compound, space group, functional, remark, magnetic moment [μB/formula unit]
CaB2C6, "Fmm2, No. 42", r2SCAN+rVV10, -, 0.00
Ba3Sr3Be2O8, "P-6, No. 174", r2SCAN meta-GGA, -, 0.00
Rb2KAlF6, "I-4, No. 82", HSE06 hybrid DFT, -, 0.00
Ba2MnTiO6, "R3m, No. 160", r2SCAN meta-GGA, -, 0.00
MnPt2Al, "Cmmm, No. 65", HSE06 hybrid DFT, not the ground state, 4.59
hexagonal yttrium orthoferrite, "P63cm, No. 185", HSE06 hybrid DFT, -, 0.00
BaCrF6, "R-3m, No. 166", HSE06 hybrid DFT, the magnetic order is undecided, 2.0
TiNb2Mn3, "P4/mmm, No. 123", MS1, -, 0.00
LaGeBr, "P-3m1, No. 164", vdW-DF-cx, -, 0.00
LiPdH, "P4/mmm, No. 123", DFT (PBEsol), -, 0.00
PtSbPo, P213, r2SCAN meta-GGA, -, 0.00
AlTiMo3N6, "P6322, No. 182", DFT (PBEsol), -, 0.00
Mn2NiSn, "Ama2, No. 40", DFT (PBEsol), another spin order may be lower, 4.78
Co2ZrSi, "Fm-3m, No. 225", r2SCAN meta-GGA, -, 2.0
NiPt2Zn, "Pmmm, No. 47", r2SCAN meta-GGA, -, 0.00
LaIr3Cu2, "P6/mmm, No. 191", r2SCAN meta-GGA, -, 0.00